First-principles data

DFT (r2SCAN) predicts that Zr$_3$PO (#148) (R$\bar{3}$ ordered phase, 62% dissimilar pairs) has a density of 6.086 g/cm³, a mean distance to the nearest neighbour of 2.373 Å, a lattice constant a of 5.949 Å and a lattice constant c of 34.25 Å. DFT (r2SCAN) predicts that AlGe (#61) has a density of 4.10 g/cm³, an energy above competing phases of 58 meV/atom and a cohesive energy of 3.68 eV/atom. r²SCAN+rVV10 gives Zn$_3$Sb$_2$P$_4$ (#4) a density of 4.48 g/cm³, an energy above competing phases of 56 meV/atom and a cohesive energy of 2.93 eV/atom. r²SCAN+rVV10 gives amorphous Hf$_{0.77}$Si$_{0.23}$O$_{1.33}$N$_{0.44}$ (remark: a learned potential made the glass) a density of 8.198 g/cm³, a Young's modulus of 147.316 GPa, a mean coordination of the cations of 5.653, a mean bond length of 2.048 Å and a formation energy of -2.990 eV/atom. DFT (r2SCAN) predicts that RbCdSbBr6 (P312) has a density of 3.850 g/cm³, a mean distance to the nearest neighbour of 2.867 Å, a lattice constant a of 7.240 Å, a lattice constant c of 7.592 Å and a mean distance from Br to its 2 nearest neighbours of 2.807 Å. r²SCAN+rVV10 predicts that amorphous Ge43Se40Te17 (remark: a learned potential made the glass) has a density of 4.82 g/cm³. DFT (r2SCAN) predicts that In3AlP3As (Cm) has a density of 4.489 g/cm³, a mean distance to the nearest neighbour of 2.478 Å, a lattice constant a of 13.70 Å, a lattice constant b of 4.129 Å, a lattice constant c of 7.163 Å and a β of the conventional cell of 99.95 °. DFT (r2SCAN) gives Co1 Fe1 Ge4 Y2 (No. 38) a density of 6.74 g/cm³.